Calculated properties

compound	space group	functional	remark	result
Co1 Ga1 Hf1	P-62m	PET-OMat-S (machine-learned potential)	-	unit cell volume 137.3 Å³; number of atoms in the cell 9
Br1 Cl1 I1 Rh1	C2	MACE-MPA-0+D3(BJ) (machine-learned potential)	-	unit cell volume 427.3 Å³; number of atoms in the cell 16
K2ZnSn2Se6	P4/ncc	BLYP	it relaxed far from the starting structure	unit cell volume 1580 Å³; number of formula units Z 4
Rh2Ga2Ge	P-3m1	MACE-MPA-0 (machine-learned potential)	-	unit cell volume (Z = 1) 80.32 Å³